Simulation summary

When Ti2GeSi (P21/m, monoclinic) is calculated with DFT (r2SCAN), the calculated VBM–CBM gap is 0.0 eV.
When Sc2C3N6 (C2/m, monoclinic) is calculated with hybrid DFT (HSE06), the calculated VBM–CBM gap is 2.9 eV.
We ran DFT (r2SCAN) on Sc5Y (Cm, monoclinic) and found that its yttrium electric field gradient (Vzz) is 1.63 ×10²¹ V/m² and its EFG asymmetry (Y) is 0.17.
We ran hybrid DFT (HSE06) on Al on Mg's site in Ca5MgTe6 (C2/m) and found that its donor level (1+/0) above Ev is 1.34 eV, its donor level (1+/0) below Ec is 1.04 eV, its acceptor level (0/1−) above Ev is 1.56 eV and its acceptor level (0/1−) below Ec is 0.82 eV.
We ran DFT (r2SCAN) on Ga3InSb2As2 (R3m, rhombohedral) (at 8 GPa) (remark: doubtful: the gap is so narrow that the bands may be crossed or inverted) and found that its calculated VBM–CBM gap is 0.1 eV.
We ran DFT (PBEsol) on CeIrCoSi2 (C2) (remark: doubtful: the cells may be in different spin or electronic states, so their differences needn't come from the stated change) and found that its energy relative to the ordered I-4m2 structure is -3.463 meV per atom.
When neutral V_Ni in NiLaP (P63/mmc, hexagonal) (Ni-rich limit) is calculated with DFT (r2SCAN), the energy of formation with atoms fixed at their unrelaxed positions is 0.85 eV and the change in total magnetic moment is 0.0 μ_B.
When Ag on In's site in AgInTeS (Cc) is calculated with hybrid DFT (HSE06), the double acceptor level (1−/2−) above Ev is 0.80 eV and the double acceptor level (1−/2−) below Ec is 0.36 eV.
When KSnAs (P63mc) is calculated with r²SCAN+rVV10, the rms displacement of K along c at 298 K is 0.149 angstrom, the u_rms,⊥c(K, 298 K) is 0.152 angstrom, the rms displacement of Sn along c at 298 K is 0.117 angstrom, the u_rms,⊥c(Sn, 298 K) is 0.125 angstrom, the rms displacement of As along c at 298 K is 0.136 angstrom and the u_rms,⊥c(As, 298 K) is 0.116 angstrom.
We ran DFT (r2SCAN) on NiLa2Si3 (P6/mmm, hexagonal) and found that its E_f is -0.9 eV per atom.
When Sc5TeSe4 (Immm, orthorhombic) is calculated with DFT (r2SCAN), the dω_max/dP is 6.6 cm-1/GPa, the Gruneisen parameter of the highest phonon mode is 1.90, the lowest mode Grüneisen constant from 50 cm-1 upwards is -0.3 and the bulk modulus B is 82 GPa.
We ran DFT (LDA) on AlGa3AsSb3 (P3m1, trigonal) and found that its compression modulus is 59 GPa.